Computed values

crystal & symmetry & theory & remark & result \\
\hline
Fe2GeN4Zn & I-42m, #121 & r²SCAN & - & net moment 0.00 μB/formula unit \\
MoO6Sc2 & Pbcn, #60 & r²SCAN & - & total spin moment 0.00 μB per formula unit \\
IrLi3N & Pm-3m, #221 & DFT-LDA & another spin order may be lower & net moment 0.90 μB/formula unit \\
CrMo5N6 & C2/m, #12 & r²SCAN & another spin order may be lower & net magnetic moment 3.29 μB per formula unit \\
Ba2Ge4MgNi4 & Cmcm, #63 & GGA-PBE & - & net magnetisation per formula unit 0.00 μB \\
La3Mn4Sn4 & Immm, #71 & r²SCAN & - & total magnetic moment 0.00 μB/formula unit \\
BaZnS2 & Cmc21 & r²SCAN+rVV10 & - & total spin moment 0.00 μB/formula unit \\
LuNi4O7Sr & Cmc2_1, #36 & PBE+U & another spin order may be lower & net moment 1.00 μB/formula unit \\
PrFe4P12 & Im-3 & PBE+D3 & 4f moments left out & net magnetisation per formula unit 0.00 μB \\
indium monosulfide & Pnma, #62 & r²SCAN+rVV10 & - & total magnetic moment 0.00 μB per formula unit \\
CoMo & R-3m, #166 & r²SCAN & not the ground state & magnetic moment 1.60 μB per formula unit \\
Ca12Ir11Tc & P-31m, #162 & r²SCAN & the magnetic order is undecided & total spin moment 0.00 μB/formula unit \\
FeZn5O6 & Cm & r²SCAN & another spin order may be lower & total spin moment 4.17 μB/formula unit \\
antiperovskite CInTi3 & Pm-3m, #221 & r²SCAN & - & total spin moment per formula unit 0.00 μB \\
MnN2Sr & Pbca, #61 & r²SCAN & - & total magnetic moment 0.00 μB/formula unit \\
Pt3Sb4Th3 & R3m, #160 & r²SCAN+rVV10 & - & magnetic moment 0.00 μB/formula unit \\